First-principles data

With MACE-MPA-0 (machine-learned potential), we obtain for tetragonal barium tantalum tin oxide Ba₂TaSnO₆ (P4/mmm) a cell volume of 150.4 Å³ and a number of atoms in the cell of 10.
With DFT (PBEsol), we obtain for LaAlO3 (Imma) a cell volume (20 atoms) of 216.4 Å³ and a volume per atom of 10.82 Å³.
Calculations on Be2SiS4 (Pmn21) with r2SCAN+rVV10 yield a cell volume (Z = 2) of 238.7 Å³ and a volume per atom of 17.05 Å³.
With DFT (PBEsol), we obtain for LaYOs4 (F-43m) a cell volume of 437.0 Å³ and a number of atoms in the cell of 24.
Calculations on Nd2Te4O11 (C2/c) with r2SCAN meta-GGA yield a cell volume (Z = 4) of 1053 Å³.
With vdW-DF3-opt1, we obtain for Hf3LiAl2 (P4/mmm) a cell volume of 110.6 Å³ and a number of atoms in the cell of 6.
With r2SCAN+U, we obtain for tetragonal magnesium manganese tantalum oxide MgMnTaO₆ (P4₂nm) a cell volume of 191.2 Å³, a number of formula units Z of 2 and a volume per atom of 10.62 Å³.
With DFT (PBEsol), we obtain for monoclinic Ag-Au-In compound Ag₂Au₃In (C2) a cell volume (Z = 2) of 209.4 Å³.
Calculations on LaZnGe (P63/mmc) with DFT (PBE) yield a cell volume (6 atoms) of 140.3 Å³ and a volume per atom of 23.38 Å³.
Calculations on monoclinic scandium selenide Sc₃Se₅ (C2/m) with r2SCAN+rVV10 yield a cell volume (32 atoms) of 768.0 Å³ and a volume per atom of 24.00 Å³.
With r2SCAN meta-GGA, we obtain for V6MnFe (Pm-3) a cell volume (8 atoms) of 102.7 Å³ and a volume per atom of 12.84 Å³.
With PET-OMat-S (machine-learned potential), we obtain for tetragonal Nb-Ag compound NbAg₄ (I4/m) a cell volume of 178.0 Å³, a number of atoms in the cell of 10 and a volume per atom of 17.80 Å³.
Calculations on trigonal barium strontium oxide BaSr₂O₃ (P-3m1) with rigid-ion Morse (force field) yield a cell volume of 109.1 Å³ and a number of formula units Z of 1.
With LAK, we obtain for orthorhombic sodium zinc tin sulfide Na₂ZnSn₂S₆ (Fdd2) a cell volume of 2308 Å³ and a number of atoms in the cell of 88.
Calculations on NbTcCl6 (C2) with r2SCAN+rVV10 yield a cell volume (Z = 2) of 352.5 Å³.
Calculations on Sn2GeSi (P3m1) with PET-OMAD-S (machine-learned potential) yield a cell volume of 110.6 Å³, a number of atoms in the cell of 4 and a volume per atom of 27.66 Å³.
With OFR2, we obtain for TaMoIrRh (Pmmm) a cell volume (4 atoms) of 60.00 Å³.
Calculations on tetragonal cerium copper zirconium oxide Ce₁₆Cu₂Zr₃O₄₀ (P-4) with r2SCAN meta-GGA yield a cell volume (Z = 1) of 785.7 Å³.
Calculations on cubic potassium gallium hydride K₃GaH₆ (Fm-3m) with PBEsol+D3(BJ) yield a cell volume of 573.2 Å³ and a number of formula units Z of 4.
Calculations on orthorhombic Na₃VSeS₃ (Cmc2₁) with r2SCAN+rVV10 yield a cell volume of 706.6 Å³ and a number of formula units Z of 4.
Calculations on rhombohedral Cm₃CdO₄ (R-3m) with DFT (PBEsol) yield a cell volume (hexagonal axes, 24 atoms) of 353.4 Å³.
Calculations on orthorhombic calcium carbonate (Imm2) with DFT (PBEsol) yield a cell volume (Z = 2) of 116.9 Å³ and a volume per atom of 11.69 Å³.
With BEEF-vdW, we obtain for tetragonal Ag-Ga compound Ag₄Ga (I-42m) a cell volume of 200.6 Å³, a number of atoms in the cell of 10 and a volume per atom of 20.06 Å³.
Calculations on triclinic TlNbI₃Br₂Cl (P1) with r2SCAN+rVV10 yield a cell volume (Z = 1) of 293.5 Å³.
Calculations on orthorhombic rubidium copper tantalum sulfide Rb₂CuTaS₄ (Fddd) with MACE-MPA-0 (machine-learned potential) yield a cell volume (Z = 8) of 1905 Å³.
Calculations on monoclinic Lu-Hf-Pd compound LuHfPd₂ (Pm) with r2SCAN meta-GGA yield a cell volume of 77.85 Å³, a number of atoms in the cell of 4 and a volume per atom of 19.46 Å³.
Calculations on orthorhombic Nb-W-Rh-Al compound Nb₂WRh₃Al₆ (Cmmm) with PET-OMat-S (machine-learned potential) yield a cell volume (24 atoms) of 359.7 Å³.
With PET-OMat-S (machine-learned potential), we obtain for RuAsSe (P21) a cell volume (12 atoms) of 217.0 Å³.
With r2SCAN meta-GGA, we obtain for A15 Nb3Sn (Pm-3n) a cell volume (8 atoms) of 149.2 Å³ and a volume per atom of 18.65 Å³.
Calculations on tetragonal sodium silver iodide NaAgI₂ (I4₁/amd) with r2SCAN meta-GGA yield a cell volume of 497.4 Å³ and a number of formula units Z of 4.
Calculations on trigonal Si₆SnGe₅ (P31m) with PET-OMat-S (machine-learned potential) yield a cell volume (12 atoms) of 274.2 Å³.
Calculations on monoclinic Hg₃SSe₂ (Cc) with M06-SX yield a cell volume of 679.5 Å³ and a number of atoms in the cell of 24.